Computed values

crystal & space group & case & theory & remark & result \\
\hline
O$_{6}$Pb$_{2}$TaZr & R3m & - & r2SCAN meta-GGA & - & lowest q = 0 optical phonon frequency ν$_{opt}$ (minus sign if imaginary) -48.06 cm⁻¹ \\
WIr5 & Cmmm & - & HSE06 hybrid DFT & - & lowest q = 0 optical phonon frequency ν$_{opt}$ (minus sign if imaginary) 98.57 cm⁻¹ \\
InGaTe & P3m1 & - & DFT (PBEsol) & - & lowest q = 0 optical phonon frequency ν$_{opt}$ (minus sign if imaginary) 74.26 cm⁻¹ \\
La$_{4}$O$_{4}$STe & Cmmm & (100) biaxial strain, ε = -0.8% & r2SCAN meta-GGA & - & lowest q = 0 optical phonon frequency ν$_{opt}$ (minus sign if imaginary) 50.37 cm⁻¹; ⟨ε$_{∞}$⟩ 5.673; n$_{∞}$ (orientational average) 2.382 \\
GaInN$_{5}$ScY$_{2}$ & Cm & - & PET-MAD-S 1.6 (machine-learned potential) & - & lowest q = 0 optical phonon frequency ν$_{opt}$ (minus sign if imaginary) 81.10 cm⁻¹ \\
ZrAuAl2 & P4/mmm & - & HSE06 hybrid DFT & - & lowest q = 0 optical phonon frequency ν$_{opt}$ (minus sign if imaginary) 87.87 cm⁻¹ \\
C$_{3}$MoSi$_{2}$ & I$\bar{4}$m2 & - & DFT (PBEsol) & - & lowest q = 0 optical phonon frequency ν$_{opt}$ (minus sign if imaginary) 160.6 cm⁻¹ \\
Zn3SnS2Se2 & Cmmm & - & r2SCAN meta-GGA & - & lowest q = 0 optical phonon frequency ν$_{opt}$ (minus sign if imaginary) -102.4 cm⁻¹ \\
Hg$_{3}$S$_{4}$Zn & Amm2 & - & Stillinger-Weber (force field) & - & lowest q = 0 optical phonon frequency ν$_{opt}$ (minus sign if imaginary) 53.56 cm⁻¹ \\
SrInAlGe2 & P3m1 & - & PET-OMAD-S (machine-learned potential) & - & lowest q = 0 optical phonon frequency ν$_{opt}$ (minus sign if imaginary) 64.01 cm⁻¹ \\
AsFe$_{3}$Ni$_{3}$Sb$_{2}$ & P$\bar{6}$ & - & PET-OMat-S (machine-learned potential) & not the ground state & lowest q = 0 optical phonon frequency ν$_{opt}$ (minus sign if imaginary) 56.37 cm⁻¹ \\
AlGeSiTi$_{2}$ & Imm2 & - & r2SCAN meta-GGA & - & lowest q = 0 optical phonon frequency ν$_{opt}$ (minus sign if imaginary) 106.6 cm⁻¹ \\